DFT results

| compound | symmetry | system | functional | remark | result |
|---|---|---|---|---|---|
| YPt₂B₂C | I4/mmm, no. 139 | - | MACE-MPA-0 (machine-learned potential) | - | V/N 13 Å³/atom |
| VMnSi4 | C2/m | - | r2SCAN with spin–orbit coupling | - | orbital moment μL of V for b-axis magnetisation -0.004 μ_B |
| BaIr4In2Ge4 | I-42m | - | r2SCAN | - | effective mass of holes in the a–b plane 0.50 m0; effective hole mass along the crystallographic c axis 0.24 m0 |
| NbOF3 | Aem2 | - | r2SCAN+rVV10 | - | bulk elastic modulus 54 GPa |
| CaPt₅ | P6/mmm, no. 191 | - | r2SCAN | - | D_calc 15.49 g/cm³; formation energy with respect to competing phases -27 meV/atom; E_coh per atom 5.65 eV/atom; total density of states (TDOS) at EF 0.53 per eV per atom |
| AgPtF₆ | C2/m, no. 12 | - | r2SCAN | - | D_calc 5.87 g/cm³ |
| HfZrO₄ | Pc, no. 7 | complex formed by lanthanum at the hafnium position and aluminum at the hafnium position (La_Hf–Al_Hf), an ordered alloy | HSE06 | the host may rearrange around Al_Hf–La_Hf(+2); the host may rearrange around Al_Hf(+1); the host may rearrange around La_Hf(+2) | association energy for Fermi level at the host's own trapped hole's level (energy released on pairing) 1.30 eV |
| CaS₂O₇ | P1̄, no. 2 | conduction electrons | r2SCAN with spin–orbit coupling | - | thermopower S with 1e+18 carriers/cm³ at room temperature -442 uV/K; thermopower S with 1e+19 carriers/cm³ at room temperature -249 uV/K; thermopower S with 1e+20 carriers/cm³ at room temperature -89 uV/K |
| Mg₆Pt₂Au | P3̄m1, no. 164 | - | r2SCAN | - | bandwidth of hyperbolic dispersion 0.00 eV; mean interband ε″ (800–2500 nm) 41 |
| Sn₂(SO₄)₃ | P1̄, no. 2 | oxygen vacancy defect (Vac_O), site 2i at 0.32 0.39 0.86 | r2SCAN+rVV10 with HSE06 band edges | further charges may be stable; From another starting structure this defect rearranged the whole cell, so a lower form exists, its energies are upper limits, and its levels may be wrong | (0/2+) level relative to the valence band maximum 0.84 eV; (0/2+) level's depth below the conduction band minimum 3.77 eV |
| Cu₂Br₃Cl | C2/m, no. 12 | - | r2SCAN+rVV10 | - | net magnetic moment μ 0.0 μ_B/atom |
| GeRuS | Pmn2₁, no. 31 | - | r2SCAN | - | electron band mass 0.80 m0 |
| Mg₂Si₂P₃As | C2, no. 5 | antimony at the arsenic position (Sb_As), 1 in 8 | r2SCAN | - | lattice parameter along the a axis 11.79 angstrom; b lattice parameter 5.762 angstrom; lattice parameter c 5.808 angstrom; avg. dopant–NN distance (4 neighbors) 2.636 angstrom; ΔV_atom/V_atom 0.793 % |
| CsKPb2Cl6 | R3 | - | r2SCAN+rVV10 | - | number of electrons in occupied 5p states per Cs atom 6.0; band center ε_5p − E_VBM of occupied Cs states -7.34 eV; number of electrons in occupied 3p states per K atom 6.0; band center ε_3p − E_VBM of occupied K states -12.72 eV; number of electrons in occupied 6s states per Pb atom 2.0; band center ε_6s − E_VBM of occupied Pb states -6.48 eV |
| CoAg₄Sn | C2/m, no. 12 | - | PET-OMat-S (machine-learned potential) | - | V/N 18 Å³/atom |
| Mg3HgS4 | P-43m | (100) surface, ending in Hg (out of MgHg) over 2 S, from the bulk band edges | r2SCAN | - | VBM depth below vacuum 6.5 eV |